DFT results

Within DFT-HSE06, Li9NTe3 in Pm-3m is found to have a unit cell volume (13 atoms) of 221.8 Å³.
Within DFT-r2SCAN, La3CoGa2 in P4/mmm is found to have a unit cell volume (Z = 1) of 154.3 Å³.
Within DFT-PBEsol, IrCo2CuGa4 in R-3m is found to have a unit cell volume (hexagonal axes, Z = 3) of 299.2 Å³.
Within DFT (LDA), Au2 Pd1 Sn1 in P-6m2, no. 187 is found to have a unit cell volume of 79.15 Å³ and a number of atoms in the cell of 4.